[r2SCAN+rVV10] trigonal BiMg2CaAs (space group P3m1, trigonal): volume of the unit cell (Z = 1) = 131.4 Å³
[PET-OMat-S (machine-learned potential)] rhombohedral ordered ZrW0.5Mo1.5 (space group R-3m, rhombohedral): unit cell volume (hexagonal axes) = 332.6 Å³, number of atoms in the cell = 18
[DFT (LDA)] orthorhombic PNbO4 (space group Cmmm, orthorhombic): cell volume = 110.7 Å³, number of formula units Z = 2
[PET-OMAD-S (machine-learned potential)] rhombohedral MgCa3C4N8 (space group R-3m, rhombohedral): conventional cell volume (hexagonal axes) = 639.6 Å³, number of formula units Z = 3, volume per atom = 13.32 Å³
[DFT (r2SCAN)] GaAs (gallium arsenide): cell volume V = 182.2 Å³, number of atoms in the cell = 8
[DFT (PBEsol)] trigonal Mg3Ga3Si2TaO14 (space group P321, trigonal): volume of the unit cell = 253.5 Å³, number of formula units Z = 1
[DFT (PBEsol)] tetragonal TlPd7 (space group I4/mmm, tetragonal): unit-cell volume (Z = 2) = 244.8 Å³
[PET-OMat-S (machine-learned potential)] cubic Al2PtNi (space group Fm-3m, cubic): unit cell volume = 215.4 Å³, number of formula units Z = 4
[PET-OMat-S (machine-learned potential)] GdScGa (space group I4/mmm): volume of the unit cell = 295.5 Å³, number of formula units Z = 4
[r2SCAN+U] orthorhombic Cu2CaO3 (space group Pmmn, orthorhombic): cell volume V = 145.0 Å³, number of atoms in the cell = 12
[r2SCAN+rVV10] scheelite-type strontium molybdate: volume of the conventional unit cell = 345.4 Å³, number of formula units Z = 4
[DFT (r2SCAN)] WC-type TaC (space group P-6m2): unit cell volume (Z = 1) = 23.08 Å³, volume per atom = 11.54 Å³
[r2SCAN+SOC] rhombohedral Al2GaGe (space group R3m, rhombohedral): volume of the unit cell (hexagonal axes, 12 atoms) = 225.9 Å³
[vdW-DF-cx] In2GeO (space group I-42d): volume of the conventional unit cell = 358.6 Å³, number of formula units Z = 4, volume per atom = 22.41 Å³
[DFT (PBEsol)] hexagonal CoFe3Zr2 (space group P63/mmc, hexagonal): volume of the conventional unit cell (12 atoms) = 163.4 Å³
[PET-MAD-S 1.6 (machine-learned potential)] tetragonal Al (aluminum) (space group I4/mmm, tetragonal): unit cell volume = 31.86 Å³, number of atoms in the cell = 2
[r2SCAN+D3(BJ)] trigonal SnHfS4 (space group P-3m1, trigonal): cell volume V (Z = 2) = 271.0 Å³
[Stillinger-Weber (force field)] trigonal ordered HgS0.25Te0.75 (space group P3m1, trigonal): cell volume (8 atoms) = 250.2 Å³
[DFT (r2SCAN)] Hf2Co (space group C2/m): volume of the conventional unit cell = 216.1 Å³, number of atoms in the cell = 12
[PET-MAD-S 1.6 (machine-learned potential)] monoclinic Pb2NaYS4 (space group P2/m, monoclinic): volume of the unit cell = 195.8 Å³, number of atoms in the cell = 8
[rev-vdW-DF2] hexagonal HfMoTe4 (space group P-6m2, hexagonal): unit cell volume (Z = 1) = 164.8 Å³
[PET-MAD-S 1.6+D3(BJ) (machine-learned potential)] InSbCl6 (space group P312): cell volume = 225.0 Å³, number of formula units Z = 1, volume per atom = 28.12 Å³
[r2SCAN+U] monoclinic FeBaO3 (space group C2/m, monoclinic): conventional cell volume = 270.8 Å³, number of formula units Z = 4
[r2SCAN+U] trigonal Mn2CoF6 (space group P-31m, trigonal): unit-cell volume (9 atoms) = 110.5 Å³, volume per atom = 12.28 Å³